Computed values

Q: What does r²SCAN give for ThRhSn (space group P-62m)?
A: The resistivity rise at 300 K is 0.34 % per K, the resistivity at 77 K is 9.7 μΩ cm, the resistivity of 8nm wire along best of three axes at 300 K is 45 μΩ cm, the current weighted mean free path at 300 K is 12 nm, the Drude lifetime at 300 K is 23 fs and the electronic thermal conductivity by Wiedemann Franz at 300 K is 16 W/(m K).

Q: What does r²SCAN give for Ag5Al3 (space group C2/m)?
A: The resistivity rise at 300 K is 0.36 % per K, the resistivity at 77 K is 1.2 μΩ cm, the resistivity of 8nm wire along best of three axes at 300 K is 18 μΩ cm, the current weighted mean free path at 300 K is 18 nm, the Drude lifetime at 300 K is 15 fs and the electronic thermal conductivity by Wiedemann Franz at 300 K is 98 W/(m K).

Q: What does r²SCAN give for PrSn2 (space group Cmmm)?
A: The resistivity rise at 300 K is 0.34 % per K, the resistivity at 77 K is 6.4 μΩ cm, the resistivity of 8nm wire along best of three axes at 300 K is 44 μΩ cm, the current weighted mean free path at 300 K is 6.7 nm, the Drude lifetime at 300 K is 8.3 fs and the electronic thermal conductivity by Wiedemann Franz at 300 K is 24 W/(m K).